formula  space group  system  functional  remark  result
Co2PtS4  Fd-3m  -  r2SCAN meta-GGA  -  elastic constant (C11) 172 GPa; elastic constant (C12) 129 GPa; elastic constant (C44) 46.5 GPa
La8AgSn2  C2/m, no. 12  -  r2SCAN meta-GGA  -  formation energy -0.4 eV/atom
LiTaO3  R3c  Br migration by the interstitial mechanism, rhombohedral, charge -1  r2SCAN meta-GGA  In r2SCAN another form that isn't compact lies up to 0.5 eV below the one that the barrier counts from; The lowest form's or the saddle's largest moves, in the smaller cell and then in HSE06, add up to over 0.8 Å, so HSE06's value is less sure  migration barrier (in all three dimensions) 1.25 eV
Pb7S5Se2  C2/m, no. 12  -  DFT-LDA  doubtful: the gap is so narrow that the bands may be inverted  mean electron effective mass 0.11 m_e
MgMo2O7 (magnesium dimolybdate)  P21/c, no. 14  (001) facet  r²SCAN+rVV10  -  surface ionization energy 7.7 eV
C3H4N2O2  C2/c, no. 15  -  r²SCAN+rVV10 shifted to the HSE06 gap  -  refractive index at 589 nm (at 34° from c) 1.49; refractive index at 589 nm (at 46° from a) 1.77; refractive index at 589 nm (along b) 1.82
ZrTiS4  Imma  -  WC  doubtful: the cell and its end members may not have kept one structure  energy of mixing from TiS2 and ZrS2 in the Fd-3m structure 10.66 meV/atom
C6H15Cl3N3Sc  P21/m, no. 11  -  r2SCAN meta-GGA  -  r2SCAN gap without the coupling 4.82 eV